crystal; symmetry; functional; volume of the conventional unit cell (hexagonal axes, Z = 3) [Å³]
rhombohedral In2S3; #166; r2SCAN+rVV10; 336.2